First-principles data

Crystal	Space group	Functional	Lightness (L*)	Colour parameter a*	b*	C*_ab
Ta2NbIr	Fm-3m	r²SCAN	84	3	3	4